Compound; Symmetry; Theory; Result
Sr3Rh7Sn2; R-3m; r2SCAN; cell volume V (hexagonal axes, Z = 3) 704.9 Å³
CsLuO2; #166; r²SCAN+rVV10; cell volume V (hexagonal axes, Z = 3) 208.9 Å³
zinc-blende MgSe; F-43m; MACE-MPA-0 (machine-learned potential); "cell volume V 216.7 Å³; number of formula units Z 4"
beryllium polyphosphate; #122; r2SCAN; "cell volume V 438.5 Å³; number of formula units Z 4"
ScAlCl6; #5; r²SCAN+D3(BJ); "cell volume V (16 atoms) 385.2 Å³; volume per atom 24.07 Å³"
GdAc2O4Cl; #123; r²SCAN+rVV10; "cell volume V (8 atoms) 154.2 Å³; volume per atom 19.28 Å³"
CoNi3In4; #229; r2SCAN; cell volume V (16 atoms) 243.5 Å³
BaAu4Al4; #87; r2SCAN; "cell volume V 379.1 Å³; number of atoms in the cell 18; volume per atom 21.06 Å³"
α-TiPd; -; PBE+D3; "cell volume V 60.24 Å³; number of formula units Z 2"
In6Te2S; #12; PBEsol; "cell volume V 507.5 Å³; number of formula units Z 2"
Cs2SrSnGeTe4; #8; PBEsol; "cell volume V 683.0 Å³; number of formula units Z 2"
hexagonal cadmium(II) selenide; -; r²SCAN+D4; cell volume V (4 atoms) 114.1 Å³
Y2In2Se3S3; #1; PBEsol; cell volume V (10 atoms) 251.9 Å³
vanadium dihydride; #194; r2SCAN; "cell volume V 113.8 Å³; number of atoms in the cell 18"
Hf6Zr3Mo4Ni; #194; PBE; "cell volume V 556.1 Å³; number of atoms in the cell 28"
WPt4; #87; PET-MAD-S 1.6 (machine-learned potential); cell volume V (Z = 2) 152.5 Å³